{"formula": "Hf2Ir", "sg": "I4/mcm", "xc": "DFT (PBEsol)", "unit-cell volume (12 atoms) [Å³]": 232.3}
{"formula": "ScSeO", "sg": "Cmce", "xc": "DFT (PBEsol)", "unit cell volume (24 atoms) [Å³]": 362.8}
{"formula": "KTe", "sg": "P63/mmc", "xc": "DFT (PBEsol)", "unit-cell volume (8 atoms) [Å³]": 320.2}
{"formula": "CsCl-type LiAg", "xc": "PET-OMat-S (machine-learned potential)", "volume of the unit cell [Å³]": 32.20, "number of formula units Z": 1}